Crystal  Space group  Method  Result
Cr4Te5Se3  R3  DFT-r2SCAN  unit cell volume (hexagonal axes) 830.2 Å³; number of atoms in the cell 36; volume per atom 23.06 Å³
double perovskite Sr2AlNbO6  -  DFT-HSE06  unit cell volume 469.1 Å³; number of formula units Z 4; volume per atom 11.73 Å³
ScIn2AlN4  Cmmm  rSCAN  unit cell volume 180.9 Å³; number of atoms in the cell 16
La2Ag4PbGa  R-3m  PET-MAD-S 1.6 (machine-learned potential)  unit cell volume (hexagonal axes) 553.3 Å³; number of formula units Z 3
CdInGaSnAs4  I-4  rev-vdW-DF2  unit cell volume (Z = 2) 449.6 Å³
YBeC  P-6m2  DFT-r2SCAN  unit cell volume (Z = 1) 37.08 Å³
CdSnS2  P4/mmm  DFT-PBEsol  unit cell volume 85.76 Å³; number of atoms in the cell 4
SiO2  Pna2_1  SevenNet-0 (machine-learned potential)  unit cell volume 187.1 Å³; number of formula units Z 4
BaEu4Y  P4/mmm  PET-OMat-S (machine-learned potential)  unit cell volume 261.4 Å³; number of formula units Z 1
VTaP2  Pmc2_1  DFT-HSE06  unit cell volume (Z = 2) 116.2 Å³; volume per atom 14.52 Å³
RhIn2  Fm-3m  DFT-HSE06  unit cell volume 252.2 Å³; number of formula units Z 4
CaLa2Cu2O6  I4/mmm  DFT-PBE  unit cell volume (Z = 2) 288.9 Å³; volume per atom 13.13 Å³
ZrW2Cr2MoN6  P312  MACE-MPA-0 (machine-learned potential)  unit cell volume 119.3 Å³; number of formula units Z 1
Na2PdF  R-3m  DFT-r2SCAN  unit cell volume (hexagonal axes) 179.5 Å³; number of atoms in the cell 12
LiCuS  F-43m  PET-OMAD-S (machine-learned potential)  unit cell volume (Z = 4) 163.8 Å³
CuRh2  I4/mmm  DFT-r2SCAN  unit cell volume (Z = 2) 78.75 Å³